## monoclinic C$_{13}$H$_{12}$O$_5$ (P2$_1$, No. 4)
r²SCAN+rVV10 results
energy of formation: -0.32 eV per atom

## Ba2Ca2Bi2O (I4/mmm)
r²SCAN+rVV10 results
energy above hull: 0.0 meV/atom
cohesive energy: 4.21 eV/atom
density: 6.04 g/cm³
formation energy with spin-orbit coupling: -1.791 eV/atom

## orthorhombic Ag$_3$InSn$_2$ (Cmcm, No. 63)
r²SCAN results
mean Bader charge (Ag): -0.29 e
mean Bader charge (In): 0.38 e
mean Bader charge (Sn): 0.25 e

## monoclinic MnPt$_2$Se$_6$ (C2/m, No. 12)
r²SCAN+rVV10 shifted to the HSE06 gap results
calculated onset above band gap: 0.29 eV
onset of direct absorption at 10 per μm: 1.12 eV
direct absorption at 589 nm: 46 per μm
efficiency of an ideal solar cell 0.5 μm thick by direct absorption: 8.8 %

## 4H-silicon carbide, at 300 K
r²SCAN results
lattice thermal conductivity: 400 W/(m K)
isotopically pure lattice thermal conductivity: 450 W/(m K)
lattice thermal conductivity in 100 nm grains: 91 W/(m K)
lattice thermal diffusivity: 180 mm²/s
isochoric heat capacity: 2.14 MJ/(m³ K)
heat capacity weighted anharmonic linewidth percent of frequency: 0.13
experimental value: thermal conductivity = 4.9 W/(cm K), or 490 W/(m K) (4H, 298 K, high purity)

## Cu2MoTe4 (I-42m), electrons
r²SCAN + spin-orbit coupling results
remark: The undoped crystal's own electrons and holes change the coefficient by 10 μV/K or more up to 10¹⁹ per cm³ at 600 K and up to 10²⁰ at 900 K, and the second set's often at heavier doping and lower temperature too. Those values, of which some even have their sign reversed, hang on the gap, and on giving electrons and holes the same relaxation time. r2SCAN usually makes a gap too narrow. HSE06 gives these bands a gap of 0.71 eV
Seebeck coefficient at 600 K (doping 1e+18 per cm³): 78 μV/K
Seebeck coefficient at 600 K (doping 1e+19 per cm³): -394 μV/K
Seebeck coefficient at 600 K (doping 1e+20 per cm³): -316 μV/K
Seebeck coefficient at 600 K (doping 1e+21 per cm³): -150 μV/K

## tetragonal AgAl$_3$As$_2$Se$_2$ (P$\bar{4}$m2, No. 115), mobile holes (h⁺)
r²SCAN + spin-orbit coupling results
Seebeck coefficient at 300 K (doping 1e+18 per cm³): 583 μV/K
Seebeck coefficient at 300 K (doping 1e+19 per cm³): 390 μV/K
Seebeck coefficient at 300 K (doping 1e+20 per cm³): 220 μV/K
Seebeck coefficient at 300 K (doping 1e+21 per cm³): 91 μV/K

## In0.3125Ga0.6875As0.4375P0.5625/In0.25Al0.75As0.4375P0.5625 on Al0.375Ga0.625As(001)
HSE06 + spin-orbit coupling results
electron barrier from the first layer into the second: 0.070 eV
hole barrier from the first layer into the second: 0.407 eV
calculated first layer's gap: 1.538 eV
calculated second layer's gap: 2.015 eV

## FeSi2C6P6 (P-31m)
LDA results
calculated smallest direct gap: 0.484 eV

## monoclinic HfO2 (P21/c), C on O's site next to C on O's site
PBE0 results
remark: a level of C_O–C_O may be missing
transition level above valence band (+2/+1): 3.93 eV
transition level above valence band (+1/0): 4.06 eV
transition level above valence band (0/-1): 4.52 eV
transition level above valence band (-1/-2): 4.66 eV
transition level above valence band (-2/-4): 5.16 eV

## BaInSb (P3m1)
r²SCAN+rVV10 results
energy above hull: 65 meV/atom
cohesive energy: 3.41 eV/atom
density: 5.79 g/cm³
formation energy with spin-orbit coupling: -0.853 eV/atom

## γ-calcium sulphate (P6$_4$22, No. 181), at 300 K
r²SCAN results
cubic forces at classical thermal displacements percent of harmonic: 14

## hexagonal Sc$_{10}$Ga$_3$Ge$_3$ (P$\bar{6}$2m, No. 189)
r²SCAN results
net moment: 0.03 μB per atom

## tetragonal CsBa$_2$Ta$_3$O$_{10}$ (P4/mmm, No. 123), Ba$_\text{Cs}$ center
r²SCAN with HSE06 band edges results
remark: further charges may be stable
transition level above valence band (+1/0): 3.37 eV
transition level below conduction band (+1/0): 0.01 eV

## MgMn2Te3 (I-4m2)
r²SCAN+rVV10 results
energy of formation: -0.70 eV per atom

## Ba2Mg2O2SeTe (P3m1)
r²SCAN results
lowest optical phonon at the zone centre (negative if imaginary): 47.89 cm⁻¹
mean electronic relative permittivity: 4.246
long-wavelength refractive index (mean over directions): 2.061
birefringence (extraordinary less ordinary index): -0.115

## monoclinic Ho(SeO$_3$)F (P2$_1$/c, No. 14), at 600 K
r²SCAN results
cubic forces at classical thermal displacements percent of harmonic: 21
four phonon percent of heat carrying phonons scattering: 12
tunnelling percent of conductivity: 25

## tetragonal BaMg$_2$V$_2$O$_8$ (I4$_1$/acd, No. 142), at 600 K
r²SCAN results
lattice thermal conductivity: 2.0 W/(m K)
isotopically pure lattice thermal conductivity: 2.0 W/(m K)
lattice thermal conductivity in 100 nm grains: 1.8 W/(m K)
lattice thermal diffusivity: 0.65 mm²/s
isochoric heat capacity: 3.01 MJ/(m³ K)
heat capacity weighted anharmonic linewidth percent of frequency: 4.0

## monoclinic Sr$_3$ScP$_3$ (P2$_1$/c, No. 14), S$_\text{P}$ center, site 4e at 0.38 0.08 0.66, in the growth that favours it most
r²SCAN+rVV10 with HSE06 band edges results
remark: further charges may be stable
formation energy with Fermi level in mid gap: 0.32 eV

## monoclinic Ti$_4$AlSb (C2/m, No. 12)
r²SCAN results
net moment: 0.11 μB per atom

## orthorhombic CoSbSe (Pmn2$_1$, No. 31)
r²SCAN results
resistivity times mean free path along worst axis: 161 ×10⁻¹⁶ Ω m²

## MgZn4Se2Te3 (R3m), +2% uniaxial strain along [1-100]
r²SCAN results
lowest optical phonon at the zone centre (negative if imaginary): 28.50 cm⁻¹

## cubic CuAl$_5$Se$_8$ (F$\bar{4}$3m, No. 216), at 600 K
r²SCAN results
frequency below which heat is carried in 100 nm grains (50%): 56 cm-1
frequency below which heat is carried in 100 nm grains (90%): 146 cm-1

## In2Sn (I4/mmm)
r²SCAN results
states at Fermi level with spin-orbit coupling: 0.47 per eV per atom